Compound  Space group  Method  Remark  Result
InCu3O2  P2  r2SCAN  -  volume of the unit cell (12 atoms) 184.6 Å³
rock-salt CoO  Fm-3m  RPBE  not the ground state  volume of the unit cell 79.65 Å³; number of atoms in the cell 8; volume per atom 9.956 Å³
VMoSi<sub>3</sub>Ge  Cm  PBEsol  -  volume of the unit cell 159.9 Å³; number of formula units Z 2; volume per atom 13.32 Å³
Zn<sub>2</sub>STe  P3m1  SevenNet-0 (machine-learned potential)  -  volume of the unit cell 99.21 Å³; number of formula units Z 1; volume per atom 24.80 Å³
AuBiCl4  C2/m  PBE+D3(BJ)  -  volume of the unit cell 344.9 Å³; number of atoms in the cell 12; volume per atom 28.75 Å³
SrSnP  P4/nmm  r2SCAN  -  volume of the unit cell (Z = 2) 172.2 Å³
Hg5PbS3Se3  P3m1  PBEsol  -  volume of the unit cell 342.0 Å³; number of atoms in the cell 12
Cs<sub>2</sub>KMoBr<sub>6</sub>  Fm-3m  MACE-MPA-0 (machine-learned potential)  -  volume of the unit cell (Z = 4) 1559 Å³
TmNi2B2C  I4/mmm  vdW-DF-cx  -  volume of the unit cell (Z = 2) 125.6 Å³
NbW<sub>2</sub>Al  P4<sub>2</sub>/mmc  PBEsol  -  volume of the unit cell 125.7 Å³; number of atoms in the cell 8; volume per atom 15.71 Å³
MnS<sub>2</sub>  Fd-3m  r2SCAN+rVV10  -  volume of the unit cell (Z = 16) 871.7 Å³; volume per atom 18.16 Å³
AgF  P63/mmc  r2SCAN+rVV10  -  volume of the unit cell 55.04 Å³; number of formula units Z 2